1. orthorhombic Mo2CoNiPt3 [Pmmn, No. 59]: r²SCAN conventional cell volume 977.2 Å³, number of formula units Z 10
2. monoclinic LiCo2O4 [P2/m, No. 10]: r²SCAN cell volume V 64.05 Å³, number of atoms in the cell 7, volume per atom 9.150 Å³
3. Y2Pt2Au [Immm]: GGA-PBEsol cell volume V 206.9 Å³, number of formula units Z 2
4. β-silicon nitride: r²SCAN cell volume 145.6 Å³, number of atoms in the cell 14
5. tetragonal Zr2RhNiCu2Al2 [P-4m2, No. 115]: r²SCAN conventional cell volume (8 atoms) 119.6 Å³
6. rhombohedral SrCaFe2O6 [R32, No. 155]: r²SCAN volume of the conventional unit cell (hexagonal axes) 327.6 Å³, number of formula units Z 3
7. YCoB2 [Pnma]: r²SCAN unit cell volume (16 atoms) 182.2 Å³
8. tetragonal CuAu3H [P4/nmm, No. 129]: r²SCAN volume of the unit cell 136.1 Å³, number of atoms in the cell 10, volume per atom 13.61 Å³
9. trigonal Ca2MgTe3 [P-3m1, No. 164]: GGA-PBEsol volume of the unit cell (Z = 1) 176.2 Å³
10. HfZrSe4 [P2/m]: PET-MAD-S 1.6+D3(BJ) (machine-learned potential) conventional cell volume 153.8 Å³, number of formula units Z 1
11. tetragonal ScMn2Ga4 [I4/mmm, No. 139]: r2SCAN+rVV10 unit cell volume 214.0 Å³, number of formula units Z 2
12. rhombohedral VWTi2C4 [R-3m, No. 166]: MACE-MPA-0 (machine-learned potential) unit cell volume (hexagonal axes) 236.0 Å³, number of formula units Z 3
13. trigonal BaMgAu2Si2 [P-3m1, No. 164]: MACE-MPA-0 (machine-learned potential) unit cell volume (6 atoms) 131.3 Å³
14. triclinic Sr16Ge7O28(CO4) [P1, No. 1]: r2SCANh unit cell volume 811.4 Å³, number of atoms in the cell 56
15. rhombohedral Hf2GaGe3 [R-3m, No. 166]: GGA-PBEsol cell volume V (hexagonal axes) 315.9 Å³, number of atoms in the cell 18, volume per atom 17.55 Å³
16. cubic zirconium mononitride: GGA-PBEsol volume of the unit cell (8 atoms) 94.33 Å³
17. hexagonal TiAg3 [P6_3/mmc, No. 194]: HSE03 (remark: doubtful) conventional cell volume 142.1 Å³, number of formula units Z 2
18. monoclinic AgHf2Se4 [P2/m, No. 10]: r2SCAN+rVV10 cell volume V (77 atoms) 1850 Å³, volume per atom 24.02 Å³
19. rhombohedral ScGaRh2O6 [R3, No. 146]: r²SCAN unit cell volume (hexagonal axes) 320.1 Å³, number of formula units Z 3
20. rhombohedral Cs4BeSb2 [R-3m, No. 166]: r2SCAN+rVV10 volume of the conventional unit cell (hexagonal axes) 1032 Å³, number of formula units Z 3, volume per atom 49.13 Å³
21. monoclinic GaAlIr2Te8 [P2, No. 3]: r2SCAN+D4 cell volume V 307.2 Å³, number of formula units Z 1
22. trigonal NaTh2Ga2Ge2N2 [P-3m1, No. 164]: r2SCAN+rVV10 unit-cell volume 546.2 Å³, number of atoms in the cell 27, volume per atom 20.23 Å³
23. monoclinic Cu3BrI2 [Cc, No. 9]: GFN1-xTB (tight binding) unit cell volume 671.8 Å³, number of atoms in the cell 24
24. triclinic Si7O2N7H3 [P1, No. 1]: r²SCAN cell volume V 241.3 Å³, number of atoms in the cell 19
25. triclinic Tm4Zr3O12 [P-1, No. 2]: r²SCAN unit cell volume (19 atoms) 242.4 Å³, volume per atom 12.76 Å³
26. hexagonal Nb2IrAl3 [P6_3/mmc, No. 194]: r²SCAN conventional cell volume 185.1 Å³, number of atoms in the cell 12
27. rhombohedral Ca2SeTe [R-3m, No. 166]: PET-MAD-S 1.6 (machine-learned potential) volume of the conventional unit cell (hexagonal axes) 351.2 Å³, number of atoms in the cell 12
28. hexagonal NiAuO2 [P6_3/mmc, No. 194]: r²SCAN volume of the conventional unit cell 91.12 Å³, number of atoms in the cell 8
29. rhombohedral SiSn [R3m, No. 160]: GFN1-xTB (tight binding) cell volume V (hexagonal axes) 825.9 Å³, number of formula units Z 15, volume per atom 27.53 Å³
30. orthorhombic Al5Sc3 [Cmmm, No. 65]: r²SCAN cell volume 294.5 Å³, number of atoms in the cell 16, volume per atom 18.41 Å³
31. rhombohedral WMoN [R3m, No. 160]: PET-OMat-S (machine-learned potential) unit cell volume (hexagonal axes) 109.4 Å³, number of atoms in the cell 9, volume per atom 12.15 Å³
32. orthorhombic Co2AuAl4 [Imm2, No. 44]: r²SCAN volume of the unit cell 189.4 Å³, number of atoms in the cell 14